Calculated properties

Crystal	Symmetry	System	Method	Result
Zn3(AsO4)2·4H2O	P-1	-	r2SCAN with spin–orbit coupling	valence spin splitting 0.00 meV; valence spin splitting coefficient α 0.00 eV Å; conduction spin splitting 0.00 meV; conduction spin splitting coefficient α 0.00 eV Å
calcium molybdate(110) surface	C2/m, No. 12	top layer O, then O and Ca, from the bulk band edges	HSE	surface ionization energy 7.81 eV